[hybrid DFT (HSE06)] lanthanum nickel silver silicide La2Ni3AgSi4 (space group P-4m2, No. 115), neutral nickel vacancy (V_{Ni}) (4-fold site), calculated in a cell of 30 atoms: N(E) within ~0.4 eV of EF = 0.328 states/eV per atom
[DFT (r2SCAN)] Y2Au2ZnHg2 (space group P-1) (remark: doubtful: a label or description may not fit the structure that was computed): N(E) within ~0.4 eV of EF = 0.512 states/eV per atom, ΔE relative to the Cm configuration = -5.549 meV/atom